DFT (r2SCAN) predicts that tetragonal CaLuPd2 (P4/mmm, tetragonal) has a volume of 20.9 Å³/atom.
TPSS predicts that MgAl2O4 spinel (Fd-3m) (-1.5% biaxial strain in the (001) plane) has a theoretical band gap of 5.45 eV.
r2SCAN+U predicts that Cs2Tl2V3F13 (P4/mmm) has a largest atomic moment of 1.51 μB, a magnetisation of 0.00 T and a lead of parallel spins over the best other order of -22 meV per magnetic atom.
As measured, unstrained TiO2 (rutile, P42/mnm) has a highest zone-centre phonon of 826 cm⁻¹ (Raman-active B2g mode). rigid-ion Morse (force field) gives rutile titanium dioxide (P4_2/mnm, tetragonal) (+1.8% shear strain between [110] and [001]) (remark: without LO-TO splitting) a highest zone-center phonon frequency of 883 cm-1.
DFT (r2SCAN) gives trigonal Cu6NiSn2 (P3m1, trigonal) a volume of 13.5 Å³/atom.
r2SCAN+rVV10 predicts that LaRhSi (P4/nmm) has a density of 7.13 g/cm³, a cohesive energy of 5.95 eV/atom and a states at Fermi level of 0.58 per eV per atom.
r2SCAN+rVV10 predicts that triclinic B5K3O10Sr (P-1, triclinic) has a theoretical least direct gap of 5.13 eV.
DFT (r2SCAN) predicts that RhGeO4 (I41md) has a largest atomic moment of 0.47 μB, a magnetisation of 0.20 T, a size of the spin polarisation at Fermi level of 75 % and a lead of parallel spins over the best other order of 7 meV per magnetic atom.